| formula | symmetry | case | functional | spectral reflectance at 589 nm [%] | n at 589 nm | absorption index k at 589 nm | n at 193 nm | absorption index k at 193 nm |
|---|---|---|---|---|---|---|---|---|
| orthorhombic Hf-Rh-Zn compound Hf2Rh2Zn | Immm | constrained to the Hf2Co2Zn lattice | r2SCAN | 53.42 | 2.635 | 3.068 | 1.694 | 2.308 |
| Ba2CuAgNi2F12 | C2 | - | PBEsol | 6.076 | 1.654 | 0.027 | 1.641 | 0.360 |
| tetragonal strontium calcium tin oxide SrCaSn2O6 | P4/mmm | - | mTASK | 7.895 | 1.782 | 0.000 | 1.992 | 0.180 |
| tetragonal copper vanadium silicide CuV2Si2 | P4/mbm | - | LDA | 45.91 | 2.815 | 2.502 | 2.304 | 2.581 |